Computed values

Q: What does r2SCAN + SOC give for hole carriers in BaAg2GeSe2S2 [C2] (remark: The undoped crystal's own electrons and holes change the coefficient by 10 μV/K or more up to 10¹⁸ per cm³ at 900 K, and the second set's often at heavier doping and lower temperature too. Those values hang on the gap, and on giving electrons and holes the same relaxation time. r2SCAN usually makes a gap too narrow. HSE06 gives these bands a gap of 1.29 eV)?
A: The absolute Seebeck coefficient S(T = 900 K) at doping level N = 1e+18 cm⁻³ is 391 μV/K, the absolute Seebeck coefficient S(T = 900 K) at doping level N = 1e+19 cm⁻³ is 339 μV/K and the absolute Seebeck coefficient S(T = 900 K) at doping level N = 1e+20 cm⁻³ is 161 μV/K.

Task: estimate the r2SCAN + SOC result for electrons in Ca3Ti2O7 [I4/mmm].
Answer: absolute Seebeck coefficient S(T = 900 K) at doping level N = 1e+18 cm⁻³ -650 μV/K, absolute Seebeck coefficient S(T = 900 K) at doping level N = 1e+19 cm⁻³ -452 μV/K, absolute Seebeck coefficient S(T = 900 K) at doping level N = 1e+20 cm⁻³ -256 μV/K and absolute Seebeck coefficient S(T = 900 K) at doping level N = 1e+21 cm⁻³ -80 μV/K